First-principles data

| compound | symmetry | system | experiment | method | result |
|---|---|---|---|---|---|
| ferrous niobate | P1, #1 | - | FeNb2O6 (columbite, Pbcn): band gap = 2.08 eV (Fe2+ to Nb5+ charge transfer) | r²SCAN+U | calculated E_g (direct) 1.85 eV |
| Bi1 Sb1 Se1 Te2 | P2/m, #10 | sheet, 3-layer stack | - | r²SCAN+D3(BJ) | cleavage energy E_cl 0.3 J m⁻² |
| H1 O2 Ra1 V1 | Cmcm, #63 | double counting: following, kelvin: 600 | - | PBEsol+DMFT at 600 K | spectral weight on magnetic ions normalised to the total at the poorer edge of the DMFT energy gap, assigned 0 if there is no gap or a broad band sets it 0.0 % |
| Ge1 Hf1 Ni1 Si1 | Pm, #6 | +2.4% biaxial (001) strain at constant perpendicular cell length | - | PBE | calculated energy band gap 0.0 eV |
| Mg4 P6 Rh6 Sc1 | Im-3m, #229 | - | - | a learned potential, quasi-harmonic to first order, on a structure that the potential relaxed and DFT didn't | α_L (directional avg., 300 K, ML potential) 9.1 ppm/°C; mean α_L (ML potential, 300–1000 K) 9.8 ppm/°C; average Grüneisen parameter at room temperature from a machine-learning potential 1.64; thermal pressure coefficient at room temperature from a machine-learning potential 4.08 MPa/K; a-axis CTE at room temperature (MLIP) 9.1 ppm/°C; linear thermal expansivity parallel to b at room temperature (machine-learned force field) 9.1 ppm/°C |
| As7 Li8 O40 V9 | P1, #1 | - | - | r²SCAN+U | density 3.84 g/cc; energy relative to the most stable decomposition products 13 meV per atom |
| Ga1 Mo2 O6 V1 | R-3, #148 | - | - | r²SCAN+U | E_form -2.1 eV atom⁻¹ |
| alpha-gallium trifluoride | - | - | formation enthalpy = -1175 kJ/mol | r²SCAN+U | E_form -2.9 eV atom⁻¹ |